Simulation summary

[r2SCAN with spin–orbit coupling] BaCuO₁₁Ru₅ [P6₃mc, No. 186]: Cu orbital moment for magnetization along the c axis = 0.062 Bohr magnetons, orbital moment per Cu atom (M ∥ a) = 0.020 Bohr magnetons